First-principles data

PBEsol predicts that MgCd2HgO4 [No. 160] has a unit-cell volume (hexagonal axes, 24 atoms) of 370.3 Å³ and a volume per atom of 15.43 Å³. PBEsol gives La2Cu2O5 [Pbam] a volume of the unit cell (Z = 2) of 216.9 Å³. PET-MAD-S 1.6 (machine-learned potential) predicts that MgPb2Zn2Se5 [No. 119] has a conventional cell volume of 584.7 Å³ and a number of formula units Z of 2. SevenNet-l3i5+D3(BJ) (machine-learned potential) gives Na2La2Zr3O10 [No. 139] a cell volume V (34 atoms) of 503.3 Å³ and a volume per atom of 14.80 Å³. r2SCAN gives CsCuCdS2 [Cm] a cell volume (Z = 2) of 255.0 Å³. r2SCAN+rVV10 gives RbKVSeS2 [C2/m] a conventional cell volume (24 atoms) of 703.7 Å³ and a volume per atom of 29.32 Å³. r2SCAN predicts that AgRhS2 [No. 160] has a unit cell volume (hexagonal axes) of 217.9 Å³ and a number of atoms in the cell of 12. r2SCAN gives YTi2Pt2In3 [Amm2] a volume of the conventional unit cell of 317.1 Å³ and a number of formula units Z of 2. MACE-MPA-0 (machine-learned potential) predicts that ferroelectric LiTaO3 [No. 161] has a conventional cell volume (hexagonal axes, Z = 6) of 326.0 Å³. HSE06 gives Nb2AuC [P63/mmc] a volume of the unit cell (Z = 2) of 118.3 Å³. r2SCAN gives Ag5Fe3Al2S10 [No. 6] a unit cell volume (Z = 1) of 419.6 Å³. rev-vdW-DF2 predicts that InPS4 [No. 82] has a cell volume V of 290.4 Å³, a number of formula units Z of 2 and a volume per atom of 24.20 Å³. PBEsol gives SrTiO3 [Amm2] a conventional cell volume of 118.8 Å³, a number of formula units Z of 2 and a volume per atom of 11.88 Å³. r2SCAN gives Th2TlCN [No. 119] a volume of the unit cell (Z = 2) of 230.8 Å³. r2SCAN gives Zn6SSeTe4 [Cm] a unit cell volume (24 atoms) of 647.8 Å³. r2SCAN predicts that YPd4Al3 [No. 166] has a unit cell volume (hexagonal axes, 24 atoms) of 400.1 Å³. PET-OMat-S (machine-learned potential) gives BaLaBiCl8 [No. 5] a unit-cell volume of 599.6 Å³ and a number of atoms in the cell of 22. r2SCAN0 predicts that ZnTiF6 [No. 148] has a volume of the conventional unit cell (hexagonal axes) of 313.9 Å³, a number of formula units Z of 3 and a volume per atom of 13.08 Å³. PBE predicts that Pb2HfTiO6 [No. 99] has a unit cell volume of 138.4 Å³ and a number of formula units Z of 1. PET-OMat-S (machine-learned potential) gives Ga3Al2Sb5 [No. 160] a cell volume V (hexagonal axes) of 903.1 Å³ and a number of atoms in the cell of 30. WC predicts that CsCl-type MgPd has a unit cell volume of 31.41 Å³, a number of formula units Z of 1 and a volume per atom of 15.70 Å³. HSE06 gives La2Be2SiO7 [No. 113] a cell volume of 281.5 Å³ and a number of formula units Z of 2. r2SCAN gives Hf4ZnGeC2 [No. 187] a cell volume of 128.5 Å³, a number of atoms in the cell of 8 and a volume per atom of 16.06 Å³. r2SCAN predicts that Ba2MgO3 [Immm] has a conventional cell volume of 211.7 Å³ and a number of formula units Z of 2.